Compound  Symmetry  Theory  Remark  Result
tetragonal AuPt₂Zn  I4̄m2  HSE06  -  unit-cell volume (Z = 2) 123.9 Å³
stannite Cu2ZnGeSe4  I-42m  PBEsol  -  unit-cell volume (16 atoms) 344.0 Å³
trigonal AgAlS₂  P3m1  r2SCAN  -  cell volume V (Z = 1) 73.17 Å³
monoclinic TlLu₇Ta₈O₃₂  C2  r²SCANh  -  cell volume (96 atoms) 1176 Å³; volume per atom 12.25 Å³
tetragonal Rb₂InH₅  P4/mmm  LDA  -  unit cell volume (Z = 1) 143.4 Å³; volume per atom 17.92 Å³
Ca4Mg  I4/m  r2SCAN  -  unit-cell volume (Z = 2) 386.9 Å³
NaCl-type ThS  -  OFR2  -  unit cell volume (Z = 4) 182.9 Å³; volume per atom 22.86 Å³
hexagonal MgScGa  P6̄2m  PBEsol  -  volume of the unit cell 175.5 Å³; number of formula units Z 3
orthorhombic RbBeAuS₂  Cmme  HSEsol  -  cell volume (20 atoms) 450.2 Å³
TiNbMoZn  P4mm  r2SCAN  -  conventional cell volume (Z = 1) 64.09 Å³
Mg2CdSn3O6  Cm  MACE-MPA-0 (machine-learned potential)  -  conventional cell volume 432.1 Å³; number of atoms in the cell 24; volume per atom 18.00 Å³
CdI2-type VI₂  P3̄m1  LDA  -  cell volume V (3 atoms) 87.93 Å³
monoclinic Cu₂SnS₂  Pm  r2SCAN  -  unit cell volume (5 atoms) 99.50 Å³
monoclinic Sc₈GaTe₃  Pm  r2SCAN  -  volume of the conventional unit cell 842.0 Å³; number of formula units Z 3
hexagonal NaNbS₂  P6₃/mmc  PBEsol  -  conventional cell volume (8 atoms) 139.9 Å³; volume per atom 17.48 Å³
Pb3SeO6  R-3  PBEsol  doubtful: two programs disagree under PBEsol  unit cell volume (hexagonal axes, Z = 3) 433.8 Å³
cubic Cs₂CaZnBr₆  Fm3̄m  PBE+D3  -  cell volume 1362 Å³; number of formula units Z 4; volume per atom 34.04 Å³
cubic ordered LaIn₀.₅Al₀.₅  Fm3̄m  r2SCAN  -  cell volume V 470.7 Å³; number of atoms in the cell 16; volume per atom 29.42 Å³
orthorhombic Mg₂In  Immm  r2SCAN  -  unit cell volume (Z = 2) 135.4 Å³
trigonal Pb₃STe₂  P3̄m1  PBE  -  volume of the unit cell (6 atoms) 194.2 Å³
rhombohedral La₄HfZr₃O₁₄  R3̄m  PBE  -  volume of the conventional unit cell (hexagonal axes) 958.3 Å³; number of atoms in the cell 66
monoclinic Mn₂CrO₄  C2/c  vdW-DF-cx  -  unit-cell volume (Z = 4) 297.2 Å³; volume per atom 10.61 Å³
rhombohedral Ca₂SiCO₆  R32  SevenNet-l3i5 (machine-learned potential)  -  unit cell volume (hexagonal axes, Z = 3) 406.1 Å³
rhombohedral Mg₂Ga₃AlO₈  R3m  r2SCAN  -  unit cell volume (hexagonal axes) 422.1 Å³; number of formula units Z 3